Computed values

Within r2SCAN+rVV10 shifted to the HSE06 gap, Tl2La2PaS6 [C2/m] is found to have a calculated onset above band gap of 0.03 eV, an onset of direct absorption at 10 per μm of 2.23 eV, a direct absorption at 589 nm of 0.00 per μm and an efficiency of an ideal solar cell 0.5 μm thick by direct absorption of 17.3 %.
Li5SbO5 [C2/m, #12] was studied in r2SCAN, where its bulk over shear modulus equals 1.43, its longitudinal sound speed equals 7.33 km/s, its transverse sound speed equals 4.41 km/s, its mean sound speed equals 4.88 km/s, its Debye temperature equals 682 K and its minimum lattice thermal conductivity equals 2.0 W/(m K).
LiEu4B3N6 [Im-3m] was studied in r2SCAN, where its field gradient's asymmetry (B) equals 0.00, its quadrupole coupling size (B) equals 3.33 MHz, its highest NQR line (B) equals 1.67 MHz, its field gradient Vzz (N) equals -0.65 ×10²¹ V/m², its field gradient's asymmetry (N) equals 0.00 and its quadrupole coupling size (N) equals 0.323 MHz.
Within r2SCAN, In4Sn [C2/m, #12] is found to have a states at the Fermi level of 0.43 per eV per atom.
silver chromium thiophosphate (AgCrP2S6) [C2/c, #15] was studied in r2SCAN+rVV10, where its bulk modulus equals 35 GPa.
TiVGa [P4/nmm, #129] was studied in r2SCAN, where its absorption of a small sphere in water (400 to 700 nm) equals 12 μm²/μm³ and its absorption of a small sphere in water (700 to 1350 nm) equals 3.8 μm²/μm³.
Within r2SCAN+rVV10, the (010) surface of AgCuTiTe3 [C2/m, #12] (AgCuTiTe3 termination above AgCuTiTe3) is found to have a work function of 5.1 eV.
MoRu5 [Cmmm] (+2% biaxial strain in the (001) plane, other dimensions held) was studied in r2SCAN, where its mean distance to the nearest neighbour equals 2.702 Å, its shortest distance from Ru to its first shell of neighbours equals 2.692 Å and its longest distance from Ru to its first shell of neighbours equals 2.784 Å.
Within r2SCAN+rVV10 with HSE06 band edges, AgCuGa2Te2Se2 [C2] (remark: only lower bounds) is found to have a p type limit above valence band of -0.12 eV and a n type limit below conduction band of 0.59 eV.
Within r2SCAN, the (310) surface of LaZrSbO6 [Pna2_1, #33] is found to have a surface energy of 1.2 J/m².
Within r2SCAN+rVV10, Ba3ScAs3 [P2_1/c, #14] is found to have an electron effective mass of 1.40 electron masses.
Mg2ZrSn [P4/mmm] was studied in r2SCAN, where its wavelength (dip in reflectance) equals 410 nm and its reflectance (dip in reflectance) equals 43 %.
SrAg2NiCl8 [P2/m, #10] was studied in HSE06, where its calculated gap of one spin equals 3.63 eV.
Cu2MnAlTe4 [I-42m, #121] was studied in HSE06, where its calculated gap of one spin equals 2.19 eV.
Mo3Al5 [Fmm2, #42] was studied in PBEsol (remark: doubtful: it relaxed to a cell whose proportions differ from the given one's by over 8%), where its lowest optical phonon at the zone centre (negative if imaginary) equals 107.2 cm⁻¹.
Fm-3m TiN(100) on F-43m Li2AgSb(100) was studied in r2SCAN+rVV10, where its shortest distance across equals 1.97 Å and its interface dipole equals -0.298 eV.
V(F) in lithium hexafluorotantalate (LiTaF6) [R-3, #148] was studied in r2SCAN with HSE06 band edges, where its emission width at 300 K (hole capture at charge 0) equals 0.82 eV.
Within r2SCAN, Y3Ag4Ge4 [Immm, #71] is found to have a mean interband ε2 from 800 to 2500 nm of 18.
Within r2SCAN, CaAu2Al [P6_3/mmc, #194] is found to have an elastic constant (C11) of 151 GPa, an elastic constant (C12) of 72.7 GPa, an elastic constant (C13) of 40.9 GPa, an elastic constant (C33) of 63.8 GPa and an elastic constant (C44) of 37.9 GPa.
Sc2C [R-3m] was studied in r2SCAN, where its volume equals 18 Å³ per atom.
K2CdO2 [Pbcn, #60] was studied in HSE06, where its electronic permittivity equals 3.12, its refractive index equals 1.77, its birefringence equals 0.180, its reflectance below the gap equals 0.077 and its electronic polarisability equals 9.43 Å³ per formula unit.
Nb4Mo3Mn [P4/mmm] was studied in r2SCAN, where its elastic constant (C11) equals 335 GPa, its elastic constant (C12) equals 109 GPa, its elastic constant (C13) equals 113 GPa, its elastic constant (C33) equals 333 GPa, its elastic constant (C44) equals 47.4 GPa and its elastic constant (C66) equals 53.4 GPa.
TaCo3 [R-3m, #166] was studied in r2SCAN, where its electrons per atom (filled shells, Ta 5d) equals 4.1, its band centre from the Fermi level (filled shells, Ta 5d) equals -3.15 eV, its electrons per atom (filled shells, Co 3d) equals 7.9 and its band centre from the Fermi level (filled shells, Co 3d) equals -1.97 eV.
Within PBEsol, Ba2Sr2Bi2O [I4/mmm] is found to have a hole mass (harmonic mean over directions) of 0.195 m_e, a shear modulus (Hill average) of 21.97 GPa, a Young's modulus (Hill average) of 55.23 GPa, an elastic constant C11 of 78.78 GPa, an elastic constant C12 of 16.77 GPa and an elastic constant C13 of 23.05 GPa.
Within r2SCAN+U, BaCoP2O7 [P2_1/c, #14] is found to have a hole mass (at 10° from the normal to the bc plane) of 11 m_e, a hole mass (along b) of 24 m_e and a hole mass (at 10° from c) of 26 m_e.
Ni14SnSb [P4/mmm, #123] was studied in r2SCAN, where its electrons per atom (filled shells, Ni 3d) equals 8.8, its band centre from the Fermi level (filled shells, Ni 3d) equals -2.19 eV, its electrons per atom (filled shells, Sn 5s) equals 1.4, its band centre from the Fermi level (filled shells, Sn 5s) equals -8.88 eV, its electrons per atom (filled shells, Sn 5p) equals 3.1 and its band centre from the Fermi level (filled shells, Sn 5p) equals -4.70 eV.
Within r2SCAN, NiAs-type niobium monosulfide is found to have an interband ε2 (3 eV) of 12 and an interband ε2 (5 eV) of 4.9.
Fe2SnBr6Cl2 [P-3, #147] was studied in r2SCAN+U+rVV10, where its electron effective mass equals 8.50 electron masses.
CaMnF4 [I4/mcm, #140] was studied in r2SCAN+U, where its electron density of states mass equals 0.57 m_e, its effective density of conduction states at 300 K equals 1.1e+19 per cm³, its distance to the next conduction band of its spin equals 1.03 eV, its hole mass equals 14 m_e, its hole density of states mass equals 14 m_e and its effective density of valence states at 300 K equals 1.3e+21 per cm³.
Within r2SCAN, CaNi6Sb4 [P-6m2, #187] is found to have a states at the Fermi level per eV per atom of its element (Ca 3d) of 0.24, a states at the Fermi level per eV per atom of its element (Ni 3d) of 0.51, a states at the Fermi level per eV per atom of its element (Sb 5s) of 0.042 and a states at the Fermi level per eV per atom of its element (Sb 5p) of 0.31.
Within r2SCAN, barium zincate (BaZnO2) [P3_121, #152] is found to have an elastic constant (C11) of 139 GPa, an elastic constant (C12) of 74.5 GPa, an elastic constant (C13) of 69.1 GPa, an elastic constant (C33) of 134 GPa, an elastic constant (C44) of 42.2 GPa and an elastic constant (C14) of -0.7 GPa.
Li2TlBiBr6 [R-3, #148] was studied in r2SCAN shifted to the HSE06 gap + SOC, where its refractive index at long wavelengths equals 2.10, its electronic permittivity equals 4.43, its refractive index at 589 nm equals 2.28, its birefringence at long wavelengths equals 0.016, its birefringence at 589 nm equals 0.022 and its onset of direct absorption at 1 per μm equals 2.49 eV.